We ran r2SCAN meta-GGA on Sn3B4O9 [P21/c] and found that its energy separation ΔE to the next valence band is 0.23 eV. When BaSmCuSe2S [Cmcm] is calculated with r²SCAN+rVV10, the energy separation ΔE to the next valence band is 0.03 eV. We ran r²SCAN+rVV10 on ZnAl2Br8 [C2/m] and found that its energy separation ΔE to the next valence band is 0.01 eV. We ran r2SCAN meta-GGA on Na4Mg(SCN)6 [P-31c] and found that its energy separation ΔE to the next valence band is 0.00 eV. We ran r²SCAN+rVV10 on C3F4 [Pbcn] and found that its energy separation ΔE to the next valence band is 0.00 eV. We ran r2SCAN meta-GGA on NaPaGeO5 [C2/c] and found that its energy separation ΔE to the next valence band is 0.23 eV. When C7H9ClN4O2 [P-1] is calculated with r²SCAN+rVV10, the energy separation ΔE to the next valence band is 0.22 eV. When NaLiSnO3 [C2/m] is calculated with r2SCAN meta-GGA, the energy separation ΔE to the next valence band is 0.00 eV. We ran r²SCAN+rVV10 on CaMgCdCl6 [P-31c] and found that its energy separation ΔE to the next valence band is 0.00 eV. When NaIBr [C2/m] is calculated with r²SCAN+rVV10, the energy separation ΔE to the next valence band is 0.57 eV. When TlCdIBr2 [P21/m] is calculated with r²SCAN+rVV10, the energy separation ΔE to the next valence band is 0.16 eV. When BaPm2PdO5 [P4/mbm] is calculated with r2SCAN meta-GGA, the energy separation ΔE to the next valence band is 0.00 eV.